At the r2SCAN with HSE06 band edges level, N on O's site in Ca3Zn3Te2O12 (space group Ia-3d) shows an E_ZPL (hole capture, initial charge -1) of 2.64 eV, a relaxation energy E_rel (hole capture, initial charge -1) of 0.99 eV, a mean phonon energy ħω for hole capture at q = -1 of 54 meV, a lower bound on the HR factor for hole capture at charge -1 of 18.3, a classical hole capture barrier from the configuration coordinate diagram (initial charge -1) of 0.68 eV and a free-to-bound emission peak (radiative hole capture, initial q = -1) of 1.65 eV.
According to r2SCAN with HSE06 band edges, an oxygen vacancy in strontium pyrotantalate (space group Cmcm) (Wyckoff site 8f, x = 0, y = 0.21, z = 0.01) (remark: further charges may be stable; The perfect crystal gains by a distortion that a defect or a carrier set off in another calculation, so it is probably unstable at 0 K, and these numbers are for the undistorted form) has an E_ZPL (hole capture, initial charge +1) of 3.82 eV, a relaxation energy E_rel (hole capture, initial charge +1) of 1.36 eV, a mean phonon energy ħω for hole capture at q = +1 of 61 meV, a lower bound on the HR factor for hole capture at charge +1 of 22.3, a classical hole capture barrier from the configuration coordinate diagram (initial charge +1) of 1.11 eV and a free-to-bound emission peak (radiative hole capture, initial q = +1) of 2.46 eV.
According to r2SCAN with HSE06 band edges, a fluorine dopant on an oxygen site in Na2LuMoO4(PO4) (space group Ibca) (Wyckoff site 16f, x = 0.04, y = 0.13, z = 0.77) has an E_ZPL (hole capture, initial charge 0) of 3.97 eV, a relaxation energy E_rel (hole capture, initial charge 0) of 1.78 eV, a mean phonon energy ħω for hole capture at q = 0 of 54 meV, a classical hole capture barrier from the configuration coordinate diagram (initial charge 0) of 0.68 eV, a free-to-bound emission peak (radiative hole capture, initial q = 0) of 2.19 eV and a luminescence band width at 300 K for capture of a hole by the defect with charge 0 of 0.83 eV.
According to r2SCAN with HSE06 band edges, a silicon dopant on a nitrogen site in Mg2PN3 (space group Cmc2_1) (site multiplicity 8, Wyckoff letter b, coordinates 0.14, 0.2, 0.55) has an E_ZPL (hole capture, initial charge -1) of 2.56 eV, a relaxation energy E_rel (hole capture, initial charge -1) of 0.71 eV, a mean phonon energy ħω for hole capture at q = -1 of 74 meV, a lower bound on the HR factor for hole capture at charge -1 of 9.5, a classical hole capture barrier from the configuration coordinate diagram (initial charge -1) of 1.22 eV and a free-to-bound emission peak (radiative hole capture, initial q = -1) of 1.85 eV.
According to r2SCAN+rVV10 with HSE06 band edges, Se on Cl's site in Cs5Nb2S4Cl9 (space group Immm) (site 8l at 0 0.25 0.13) (remark: further charges may be stable) has a zero-phonon energy for electron capture at a centre of charge 0 of 1.18 eV, a Franck–Condon shift for electron capture at charge 0 of 0.50 eV, an avg. phonon energy (e⁻ capture at q = 0) of 27 meV, a lower-bound Huang-Rhys factor for capture of an electron by the defect with charge 0 of 18.8, a classical barrier for electron capture by multiphonon emission at a center of charge 0 of 0.23 eV and an emission peak energy for radiative electron capture in charge state 0 of 0.68 eV.
At the r2SCAN with HSE06 band edges level, Mo on Al's site in Al2Mo3O12 (space group Pbcn) shows an E_ZPL (hole capture, initial charge 0) of 2.92 eV, a relaxation energy E_rel (hole capture, initial charge 0) of 0.53 eV, a mean phonon energy ħω for hole capture at q = 0 of 103 meV, a lower bound on the HR factor for hole capture at charge 0 of 5.2 and a free-to-bound emission peak (radiative hole capture, initial q = 0) of 2.39 eV.
At the DD-RSH-CAM level, Br on O's site in anatase TiO2 (space group I41/amd) (remark: further charges may be stable) shows an E_ZPL (hole capture, initial charge 0) of 4.10 eV, a relaxation energy E_rel (hole capture, initial charge 0) of 0.94 eV, a mean phonon energy ħω for hole capture at q = 0 of 92 meV, a lower bound on the HR factor for hole capture at charge 0 of 10.2 and a free-to-bound emission peak (radiative hole capture, initial q = 0) of 3.16 eV.
According to r2SCAN+rVV10 with HSE06 band edges, a nitrogen dopant on an oxygen site in praseodymium oxide bromide (space group P4/nmm) has a zero-phonon energy for electron capture at a centre of charge 0 of 3.64 eV, an avg. phonon energy (e⁻ capture at q = 0) of 32 meV and an emission peak energy for radiative electron capture in charge state 0 of 2.77 eV.
At the r2SCAN with HSE06 band edges level, a magnesium vacancy in magnesite (magnesium carbonate) (remark: further charges may be stable) shows a zero-phonon energy for electron capture at a centre of charge -1 of 4.41 eV, a Franck–Condon shift for electron capture at charge -1 of 1.35 eV, an avg. phonon energy (e⁻ capture at q = -1) of 113 meV, a lower-bound Huang-Rhys factor for capture of an electron by the defect with charge -1 of 12.0, a classical barrier for electron capture by multiphonon emission at a center of charge -1 of 1.72 eV and an emission peak energy for radiative electron capture in charge state -1 of 3.06 eV.
According to r2SCAN with HSE06 band edges, an oxygen dopant on a nitrogen site in ordered CaGe0.5Si0.5N2 (space group I-4) has an E_ZPL (hole capture, initial charge -1) of 2.86 eV, a relaxation energy E_rel (hole capture, initial charge -1) of 1.07 eV, a mean phonon energy ħω for hole capture at q = -1 of 55 meV, a lower bound on the HR factor for hole capture at charge -1 of 19.7, a classical hole capture barrier from the configuration coordinate diagram (initial charge -1) of 0.75 eV and a free-to-bound emission peak (radiative hole capture, initial q = -1) of 1.79 eV.
According to r2SCAN with HSE06 band edges, an oxygen-on-sulfur antisite in Na2Ba2UO2S4 (space group P-1) (Wyck. 2i, x/a = 0.1, y/b = 0.2, z/c = 0.62) has a zero-phonon energy for electron capture at a centre of charge +1 of 2.05 eV, a Franck–Condon shift for electron capture at charge +1 of 0.71 eV, an avg. phonon energy (e⁻ capture at q = +1) of 29 meV, a lower-bound Huang-Rhys factor for capture of an electron by the defect with charge +1 of 24.2, a classical barrier for electron capture by multiphonon emission at a center of charge +1 of 0.63 eV and an emission peak energy for radiative electron capture in charge state +1 of 1.34 eV.
At the r2SCAN+rVV10 with HSE06 band edges level, an aluminum vacancy in AgHg2AlTe4 (space group I-42m) shows a zero-phonon energy for electron capture at a centre of charge -1 of 0.59 eV, a Franck–Condon shift for electron capture at charge -1 of 1.16 eV, an avg. phonon energy (e⁻ capture at q = -1) of 10 meV, a lower-bound Huang-Rhys factor for capture of an electron by the defect with charge -1 of 122.0 and a classical barrier for electron capture by multiphonon emission at a center of charge -1 of 0.07 eV.